Simulation summary

* Mg2Sn2AsP3 (C2), at 300 K: r2SCAN+rVV10 50% quantile of the κL-weighted phonon frequency distribution 41 cm⁻¹, 90% quantile of the κL-weighted phonon frequency distribution 92 cm⁻¹
* Mg2CrO2(BO3) (Pbam): r2SCAN+U bulk modulus K 175 GPa
* lanthanum palladium antimonide (LaPdSb) (F-43m): DFT-r2SCAN effective mass of electrons 0.49 mₑ
* magnesium cadmium telluride (Mg3CdTe4) (P-43m): r2SCAN and r2SCAN+rVV10 highest polar longitudinal optical phonon frequency 287 cm⁻¹
* La2ScS3 (P-3m1): DFT-r2SCAN EF-referenced center of mass of the occupied S 3p partial DOS -4.87 eV
* LiTcO4·3H2O (P63mc): r2SCAN+rVV10 shear modulus 17 GPa, E-modulus 44 GPa
* intermetallic MgCoRh2 (P4/mmm): DFT-r2SCAN shear modulus 82.8 GPa, E-modulus 212 GPa, Poisson's coefficient ν 0.28, density 8.60 g/cm³, bulk modulus 159 GPa, universal anisotropy index A^U 0.40
* strontium copper oxide (SrCu2O3) (Cmmm), at 600 K: DFT-r2SCAN 50% quantile of the κL-weighted phonon frequency distribution for a 100 nm grain size 98 cm⁻¹, 90% quantile of the κL-weighted phonon frequency distribution for a 100 nm grain size 275 cm⁻¹
* barium niobium iron sulfide (Ba3NbFe2S9) (P-3m1): DFT-PBEsol (remark: without LO-TO splitting) top zone-centre optical mode 410 cm⁻¹
* intermetallic Hf3Nb2Ga3 (P6_3/mcm): DFT-r2SCAN total magnetic moment per atom 0.00 μB/atom
* Fe3GeTe2 (P6_3/mmc): r2SCAN+rVV10 C11 150 GPa, C12 86.1 GPa, C13 11.8 GPa, C33 50.6 GPa, C44 11.8 GPa
* C30H36N2O2 (P-1): r2SCAN+rVV10 H–N nearest-neighbor distance 1.02 angstrom, C–H nearest-neighbor distance 1.08 angstrom, C–O nearest-neighbor distance 1.24 angstrom, minimum C–C interatomic distance 1.38 angstrom
* Ta3Mg (P4/mmm): HISS bulk modulus K 130 GPa
* C6H8N2O2 (P2_1/c): HSE06+D3(BJ) effective mass of electrons 2.51 mₑ
* AsOF3 (P1): r2SCAN and r2SCAN+rVV10 (remark: signs depend on the cell's orientation) electro-optical coefficient r42 0.68 pm/V, electro-optical coefficient r12 0.54 pm/V, electro-optical coefficient r61 0.51 pm/V, electro-optical coefficient r63 -0.28 pm/V, electro-optical coefficient r21 0.21 pm/V, electro-optical coefficient r53 0.17 pm/V
* tantalum rhodium selenide (Ta2RhSe6) (C2/m): r2SCAN+rVV10 reflectance at 450 nm 36 %, reflectance at 550 nm 35 %, reflectance at 633 nm 35 %, reflectance at 650 nm 36 %
* Ba6Pt2Se (R3): DFT-r2SCAN mean Bader basin volume V_Bader of Ba 45.1 Å³, mean Bader basin volume V_Bader of Pt 51.0 Å³, mean Bader basin volume V_Bader of Se 44.4 Å³
* Zr2TiC2 (P-3m1): r2SCAN+rVV10 bulk modulus K 153 GPa
* TaNbCrMn (P4mm): DFT-r2SCAN ⟨ε2^inter⟩ (800–2500 nm) 24
* cesium neodymium telluride (CsNdTe2) (R-3m): r2SCAN+rVV10 specific heat at constant volume at 298 K 0.185 J/g·K
* MgNi4Sn6 (I-42m): DFT-r2SCAN EFG Vzz (Mg) -0.01 ×10²¹ V/m², EFG Vzz (Ni) -1.62 ×10²¹ V/m², quadrupole asymmetry parameter for nickel 0.79, magnitude of the Ni quadrupole coupling constant 6.33 MHz, highest zero-field quadrupole resonance frequency of the Ni nuclei 3.48 MHz
* barium strontium magnesium arsenide (BaSrMgAs2) (Cmc2_1): r2SCAN+rVV10 mean Bader basin volume V_Bader of Ba 30.7 Å³, mean Bader basin volume V_Bader of Sr 20.0 Å³, mean Bader basin volume V_Bader of Mg 7.5 Å³, mean Bader basin volume V_Bader of As 46.3 Å³
* C28H22Cl2N2 (P-1): r2SCAN+rVV10 shifted to the HSE06 gap refractive index n at 42° from [100] (λ = 589 nm) 1.71, principal refractive index at 589 nm (28° from b) 2.25, index of refraction at 589 nm for light polarized 47° from the c-axis 4.89
* intermetallic Sc2ZnAl3 (R-3m): MACE-MPA-0 (machine-learned potential) minimum optical phonon frequency ω_min at the Γ point (imaginary modes negative) 109.7 cm⁻¹